Computed values

Crystal, Space group, System, Theory, Remark, Result
Y₂AgAuS₄ (11-20) surface, #187, "top layer Y₂AgAuS₄, then Y₂AgAuS₄", r2SCAN+rVV10, -, filled surface states above valence top 0.18 eV; tensile surface stress averaged over directions 0.5 N/m
NaSm3SiS7, P63, "(11-20) surface, ending in half a plane of Na2Si2S2 over 2 S", DFT-r2SCAN, 4f levels left out, filled surface states above valence top 0.56 eV; tensile surface stress averaged over directions 0.5 N/m
SrMnO(BO3), Pnma, "(101) surface, ending in O (out of SrO3) over B, SrO2 (out of SrO3) and Sr", r2SCAN+U, -, filled surface states above valence top 0.32 eV; tensile surface stress averaged over directions 0.2 N/m
Sr₂YInS₅ (100) surface, #36, "top layer half a layer of Sr₂YInS₅, then Sr₂YInS₅", DFT-r2SCAN, -, filled surface states above valence top 0.33 eV; empty surface states below conduction bottom 0.26 eV; tensile surface stress averaged over directions 0.2 N/m
K₂NaCo(CN)₆ (010) surface, #14, "top layer N, then CN and C", DFT-r2SCAN, -, filled surface states above valence top 0.50 eV; tensile surface stress averaged over directions -0.1 N/m
Ca2VN3, C2/c, "(001) surface, ending in N over Ca", DFT-r2SCAN, -, filled surface states above valence top 0.13 eV; tensile surface stress averaged over directions 0.9 N/m
Sr(N₃)₂ (010) surface, #70, "top layer 2 N, then SrN₂", DFT-r2SCAN, -, filled surface states above valence top 0.37 eV; tensile surface stress averaged over directions -0.2 N/m
AgNi(CO₃)₂ (11-1) surface, #15, "top layer O, then O and Ag", r2SCAN+U, -, filled surface states above valence top 0.18 eV; tensile surface stress averaged over directions 1.0 N/m
Ag2ZnSiO4, I-4, "(100) surface, ending in O over O and Ag2ZnSi", DFT-r2SCAN, -, filled surface states above valence top 0.20 eV; tensile surface stress averaged over directions 0.4 N/m
Li₂SnTeO₆ (010) surface, #34, "top layer O, then 2 O", DFT-r2SCAN, -, filled surface states above valence top 0.49 eV; empty surface states below conduction bottom 0.28 eV; tensile surface stress averaged over directions 0.2 N/m
ZnAl₂S₄ (110) surface, #82, "top layer half a layer of AlS₂, then ZnAlS₂", DFT-r2SCAN, -, filled surface states above valence top 0.75 eV; tensile surface stress averaged over directions 0.5 N/m
NaErCl₄ (110) surface, #13, "top layer Cl, then Cl", r2SCAN+rVV10, 4f levels left out, filled surface states above valence top 0.61 eV; tensile surface stress averaged over directions 0.1 N/m
Ba2YInTe5, Cmc21, "(100) surface, ending in Ba2YInTe5 over Ba2YInTe5", r2SCAN+rVV10, -, filled surface states above valence top 0.12 eV; tensile surface stress averaged over directions 0.1 N/m
cubic FeS₂ (100) surface, -, "top layer S, then Fe", DFT-r2SCAN, -, filled surface states above valence top 0.15 eV; tensile surface stress averaged over directions 0.4 N/m
C₃H₄KN₇O (10-1) surface, #4, "top layer half a layer of H, then CN₂", r2SCAN+rVV10, -, filled surface states above valence top 0.27 eV; tensile surface stress averaged over directions 0.0 N/m
KDy(C₂O₄)(SO₄)·H₂O (001) surface, #14, "top layer O, then 2 H (out of DyH₂), O, S, 2 O, O, Dy (out of DyH₂) and O", r2SCAN+rVV10, 4f levels left out, filled surface states above valence top 1.02 eV; empty surface states below conduction bottom 0.15 eV; tensile surface stress averaged over directions 0.1 N/m
β-quartz-type AlPO₄ (10-12) surface, -, "top layer O, then O", DFT-r2SCAN, -, filled surface states above valence top 2.07 eV; empty surface states below conduction bottom 0.70 eV; tensile surface stress averaged over directions 1.2 N/m
SrInF₅ (11-2) surface, #15, "top layer F, then F and F", DFT-r2SCAN, -, filled surface states above valence top 0.60 eV; tensile surface stress averaged over directions 0.6 N/m
BaYAgO3, P21/m, "(011) surface, ending in Ba over O and AgO", DFT-r2SCAN, -, filled surface states above valence top 0.12 eV; tensile surface stress averaged over directions 0.6 N/m
Ba₂Sn₃O₈ (110) surface, #12, "top layer O, then O and Ba", DFT-r2SCAN, -, filled surface states above valence top 0.32 eV; tensile surface stress averaged over directions 1.2 N/m
TcSbO₂F₈ (010) surface, #14, "top layer half a layer of O₂F₂, then Tc, 2 F, F, 2 F, SbOF₂, SbOF₂, 2 F, F, 2 F, Tc, O₂F₂ and Tc", r2SCAN+rVV10, -, filled surface states above valence top 0.13 eV; empty surface states below conduction bottom 0.85 eV; tensile surface stress averaged over directions 0.2 N/m
AlVMoO₇ (010) surface, #62, "top layer half a layer of O, then half a layer of O, AlVMoO₃, 2 O, 2 O and AlVMoO₃", DFT-r2SCAN, -, filled surface states above valence top 0.40 eV; tensile surface stress averaged over directions 1.4 N/m
BaLaAgTe2S, Cmcm, "(100) surface, ending in BaLaAgTe2S over BaLaAgTe2S", r2SCAN+rVV10, -, filled surface states above valence top 0.25 eV; tensile surface stress averaged over directions 0.2 N/m
defect chalcopyrite ZnGa₂S₄ (100) surface, #82, "top layer half a layer of S, then ZnGa₂", DFT-r2SCAN, -, filled surface states above valence top 0.88 eV; tensile surface stress averaged over directions 0.0 N/m